Computed values

| formula | space group | case | functional | remark | result |
|---|---|---|---|---|---|
| MnTiO4 | P21/c, no. 14 | - | r2SCAN+U | - | elastic stiffness C11 377 GPa; elastic stiffness C12 196 GPa; elastic stiffness C13 137 GPa; elastic stiffness C22 307 GPa; elastic stiffness C23 176 GPa; elastic stiffness C33 442 GPa |
| Y2FeSi | Amm2, no. 38 | - | r2SCAN meta-GGA | - | E_form -0.43 eV per atom |
| glassy SiAsTeSe (atomic ratio Si:As:Te:Se = 23:11:8:58) | - | - | r2SCAN+rVV10 | a learned potential made the glass; this method failed its lab check; its conductivities tend to be low | κAF at 100 K 0.110 W/m·K; κAF at 150 K 0.119 W/m·K; κAF at 200 K 0.124 W/m·K; κAF at 250 K 0.128 W/m·K; κAF at 400 K 0.132 W/m·K; κAF at 500 K 0.134 W/m·K |
| CeSe2S | P21/m, no. 11 | at T = 600 K | r2SCAN+rVV10 | - | cubic anharmonic force as a percentage of the harmonic force at classical thermal displacements 29; 4ph percentage of the scattering rate of heat-carrying modes 28; off-diagonal contribution to lattice thermal conductivity in percent 13 |
| MoPt3Ni | C2/c | - | EAM (force field) | without LO-TO splitting | maximum zone-center phonon frequency (no LO-TO splitting) 209 1/cm |
| Ta2NbVN4 | P-6m2, no. 187 | (11-20) face, thickness t = 7.2 Å | MS-B86bl | doubtful: it includes the strain energy of another functional's geometry | surface energy γ 2.87 J/m^2 |
| AsTeSe2 | P1, no. 1 | - | vdW-DF-cx | - | net magnetic moment μ 0.00 Bohr magnetons per atom |
| Nb5CrN6 | C2/m, no. 12 | - | r2SCAN meta-GGA | not the ground state | theoretical electronic band gap 0.00 eV |
| IrBr3 | C2/m, no. 12 | - | r2SCAN+rVV10 and r2SCAN | - | Fröhlich α (electrons) 0.348; electron-polaron binding energy Eb 7.0 meV; e⁻ polaron eff. mass 1.1 m_0; Fröhlich electron-phonon coupling parameter for holes 0.395; E_bind of the hole polaron 7.7 meV; hole-polaron mass m_pol 1.4 m_0 |
| Mn3CoNi2 | P4/mmm, no. 123 | - | r2SCAN meta-GGA | - | misfit strain for the best simple symmetry-preserving match to MgAl2O4(001) 1.2 % |
| NiCu5Au4 | P4/mmm, no. 123 | - | r2SCAN meta-GGA | - | nearest-neighbour Ni–Cu distance 2.44 angstrom; nearest-neighbour Cu–Au distance 2.69 angstrom |
| BaRuIn2Ga | P4/mmm, no. 123 | 99Ru Mössbauer effect | r2SCAN meta-GGA | - | Ru isomer shift δ (vs. Ru metal) -0.40 mm/s; e²qQ for Ru -0.03 mm/s |